First-principles data

Co2Cu6Sr5Ba3O24 [Cm] by r²SCAN => DOS at EF 0.36 per eV per atom
4H-SiC [P63mc], O on C's site next to interstitial N by HSE06 (remark: O_C–N_i(0) can rearrange into a lower defect; O_C–N_i can rearrange into a lower defect; N_i can rearrange into a lower defect) => Eb for EF at the CBM (energy released on pairing) 2.11 eV, Eb for neutral defects (energy released on pairing) 3.20 eV
spinel magnesium indium oxide(110) surface [Fd-3m], top layer a half-occupied layer of InO2, then MgInO2 by r²SCAN => energy of filled surface states above the top of the valence band 0.74 eV, direction-averaged surface stress (tensile positive) -0.4 N/m
Ga2SrP2 [R-3m] by r²SCAN => average electron effective mass 0.36 m0
Ag5Pt3 [P4/mmm], Cd replacing Ag (site 2 of 3), 1 out of 20 by MACE-MPA-0 (machine-learned potential) => substitutional energy -0.51 eV
GdPSeS3 [P21/m] by r2SCAN+rVV10 => energy above hull (E_hull) 11 meV per atom, crystal binding energy relative to isolated atoms 4.45 eV per atom, theoretical density 4.19 g/cm³
PaTb3K3S8 [R-3m] by r2SCAN+rVV10 => μ_Pa (excl. 4f moments) 0.90 Bohr magnetons
KCa4B3O9 [Ama2], n-type carriers by HSE06+SOC => (PF/τ)_max (300 K) 3.0 ×10¹⁰ W/(m K² s), (PF/τ)_max (600 K) 8.7 ×10¹⁰ W/(m K² s), (PF/τ)_max (900 K) 16 ×10¹⁰ W/(m K² s)
copper aluminum ditelluride [R3m] by r²SCAN => theoretical density 5.211 g/cm³, mean NN distance 2.570 Å, a 4.283 Å, lattice parameter c 20.80 Å, average distance from the Al site to its 4 nearest neighbors 2.681 Å; vs lab value: CuAlTe2 (chalcopyrite, I-42d): density 5.5 g/cm³
HgLi2Br4 [P-42m], Ga replacing Hg, 1 out of 4 by PBEsol (remark: doubtful) => total spin magnetic moment of the cell 0.209 Bohr magnetons, largest local magnetic moment (spin contribution) 0.016 Bohr magnetons
SnAuCu [F-43m] by r²SCAN => lowest ω_opt(Γ) (< 0 if imaginary) 108.9 cm-1
Ge3Si3C2 [Cm] by AM05 (remark: doubtful: it includes the strain energy of another functional's geometry) => E_f 0.28 eV per atom
Nd2ONBr [P3m1] by r²SCAN => Nd–N nearest-neighbor distance 2.28 Å, Nd–O nearest-neighbor distance 2.34 Å, Nd–Br nearest-neighbor distance 3.27 Å
InLaPO [R-3m], absolute temperature 300 K by r²SCAN => 50% thermal conductivity accumulation frequency 44 cm-1, 90% thermal conductivity accumulation frequency 109 cm-1
Al4Pt2Mg3 [C2/m] by PBEsol => E_f -0.57 eV per atom
NiTbC2 [Amm2] by HSE06 => electronic DOS in a window of about ±0.2 eV centered on the Fermi energy 0.195 states/eV per atom, spin polarisation near the Fermi level 6.28 %, largest local magnetic moment (spin contribution) 6.015 Bohr magnetons